Calculated properties

Al<sub>2</sub>(CN<sub>2</sub>)<sub>3</sub> (R-3c), electron self-trapping
functional: r2SCAN
polaron stabilization energy: 0.15 eV
level depth from the CBM (E<sub>CBM</sub> − E): 1.99 eV
lattice distortion energy: 1.84 eV

2H-molybdenum diselenide, self-localized hole
functional: r2SCAN+rVV10
remark: The perfect crystal gains by a distortion that a defect or a carrier set off in another calculation, so it is probably unstable at 0 K, and these numbers are for the undistorted form; no self-trapped carrier was found
polaron stabilization energy: 0.00 eV

Er<sub>2</sub>HfS<sub>5</sub> (Pnma), electron self-trapping
functional: r2SCAN
remark: no self-trapped carrier was found
polaron stabilization energy: 0.00 eV

Ta2Sb2S7 (Imm2), self-trapped electron
functional: r2SCAN+rVV10
remark: no self-trapped carrier was found
polaron stabilization energy: 0.00 eV

TbBi<sub>2</sub>O<sub>4</sub>Br (P4/mmm), electron self-trapping
functional: r2SCAN
remark: no self-trapped carrier was found
polaron stabilization energy: 0.00 eV

CdGaSbSe (R3m), electron self-trapping
functional: r2SCAN+rVV10
remark: no self-trapped carrier was found
polaron stabilization energy: 0.00 eV

calcium gallate (CaGa<sub>2</sub>O<sub>4</sub>) (Pna2<sub>1</sub>), electron self-trapping
functional: r2SCAN
remark: no self-trapped carrier was found
polaron stabilization energy: 0.00 eV

Y<sub>4</sub>Ti<sub>3</sub>GeO<sub>14</sub> (R-3m), electron self-trapping
functional: r2SCAN
polaron stabilization energy: 0.56 eV
level depth from the CBM (E<sub>CBM</sub> − E): 1.42 eV
lattice distortion energy: 0.86 eV
migration barrier: 0.12 eV

Ba<sub>2</sub>Sn (Pnma), self-localized hole
functional: r2SCAN
remark: no self-trapped carrier was found
polaron stabilization energy: 0.00 eV

BaCu<sub>2</sub>O<sub>2</sub> (I4<sub>1</sub>/amd), self-localized hole
functional: r2SCAN
remark: no self-trapped carrier was found
polaron stabilization energy: 0.00 eV

barium disulfide (BaS<sub>2</sub>) (C2/c), electron self-trapping
functional: r2SCAN+rVV10
polaron stabilization energy: 0.87 eV
level depth from the CBM (E<sub>CBM</sub> − E): 1.86 eV
lattice distortion energy: 0.99 eV

half-Heusler DyPdBi, self-localized hole
functional: r2SCAN
remark: no self-trapped carrier was found
polaron stabilization energy: 0.00 eV

MgPdPt2O6 (Cmmm), self-trapped electron
functional: r2SCAN
remark: no self-trapped carrier was found
polaron stabilization energy: 0.00 eV

Ba<sub>2</sub>CaTe<sub>3</sub> (P-3m1), self-localized hole
functional: r2SCAN+rVV10
remark: no self-trapped carrier was found
polaron stabilization energy: 0.00 eV

calcium hydroxychloride (Ca(OH)Cl) (P6<sub>3</sub>mc), self-localized hole
functional: r2SCAN
polaron stabilization energy: 0.86 eV
level position above the VBM: 2.78 eV
lattice distortion energy: 1.92 eV

tricalcium tungstate (Ca<sub>3</sub>WO<sub>6</sub>) (R-3), self-localized hole
functional: r2SCAN
polaron stabilization energy: 0.87 eV
level position above the VBM: 2.37 eV
lattice distortion energy: 1.50 eV

ZnWO4 (P2/c), self-trapped hole
functional: r2SCAN
polaron stabilization energy: 0.41 eV
level position above the VBM: 1.52 eV
lattice distortion energy: 1.11 eV

Cd<sub>2</sub>SnSiP<sub>4</sub> (I-4), electron self-trapping
functional: r2SCAN
remark: no self-trapped carrier was found
polaron stabilization energy: 0.00 eV

indium tellurate (In<sub>2</sub>TeO<sub>6</sub>) (P321), self-localized hole
functional: r2SCAN
polaron stabilization energy: 0.70 eV
level position above the VBM: 1.84 eV
lattice distortion energy: 1.14 eV
migration barrier: 0.25 eV

praseodymium oxybromide (PrOBr) (P4/nmm), self-localized hole
functional: r2SCAN+rVV10
polaron stabilization energy: 0.19 eV
level position above the VBM: 1.04 eV
lattice distortion energy: 0.85 eV

SrCu2O4 (I41/a), self-trapped electron
functional: r2SCAN
remark: no self-trapped carrier was found
polaron stabilization energy: 0.00 eV

RbH2I3O9 (P1), self-trapped electron
functional: r2SCAN
polaron stabilization energy: 1.38 eV
level depth from the CBM (E<sub>CBM</sub> − E): 3.58 eV
lattice distortion energy: 2.20 eV

Sr<sub>2</sub>Bi<sub>2</sub>O<sub>7</sub> (Imma), self-localized hole
functional: r2SCAN
polaron stabilization energy: 0.34 eV
level position above the VBM: 1.00 eV
lattice distortion energy: 0.66 eV
migration barrier: 0.09 eV

Pt<sub>2</sub>SnS<sub>6</sub> (C2/m), electron self-trapping
functional: r2SCAN+rVV10
remark: no self-trapped carrier was found
polaron stabilization energy: 0.00 eV